First-principles data

## Na2Co2F7 (space group C2/m)
r2SCAN+U results
minimum cobalt–fluorine bond distance d_min: 1.91 Å
minimum sodium–fluorine bond distance d_min: 2.20 Å